DFT results

Compound	Symmetry	System	Functional	Remark	Result
Hf5Rh4Ta	P4/mmm	-	r2SCAN	-	energy above the convex hull 46 meV atom⁻¹; cohesive energy 6.87 eV/atom; density of states at the Fermi energy 0.66 per eV per atom; γ_band 15.7 mJ/(mol K²); ρ 13.92 g/cm³; heat of formation with spin-orbit effects included -0.721 eV/atom
(110)-oriented IrNb4Ti4 surface	I4/mmm	13.6 Å film	PBEsol+DMFT	-	Sommerfeld coefficient 37.080 mJ/(mol K²)
a-B11Co80Si9	-	-	r2SCAN	a learned potential made the glass; some cells are partly ordered	phonon contribution to the entropy at 300 K 3.20 k_B per atom; zero-point energy (ZPE) 44.7 meV atom⁻¹
Au6Pr3Sn5	Pmmn	-	r2SCAN	4f levels left out	energy above the convex hull 0.0 meV atom⁻¹; density of states at the Fermi energy 0.35 per eV per atom; γ_band 11.6 mJ/(mol K²); ρ 11.19 g/cm³; heat of formation with spin-orbit effects included -0.657 eV/atom
CGaNbSc	P-6m2	-	r2SCAN, quasi-harmonic to first order, at constant pressure, with the electrons' part, if any	-	r2SCAN isobaric heat capacity at 300 K 84.8 J/(mol K)
Ni4S	P-42_1c	-	PBEsol+DMFT	-	Sommerfeld coefficient 16.440 mJ/(mol K²)
Sc3CBi	Pm-3m	-	r2SCAN, harmonic	-	first phonon band gap edge ratio from r2SCAN (upper/lower, 1 when there is no gap) 1.42; E_ZPE (r2SCAN) 42.3 meV atom⁻¹; vib. entropy (298 K, r2SCAN) 146.0 J/(mol K)
Cu3GeO10P2	P2_1/m	-	r2SCAN	-	S_vib(50 K) 21 J/(mol K); S_vib(100 K) 75 J/(mol K); S_vib(200 K) 190 J/(mol K); S_vib(298 K) 286 J/(mol K); S_vib(600 K) 507 J/(mol K); S_vib(1000 K) 694 J/(mol K)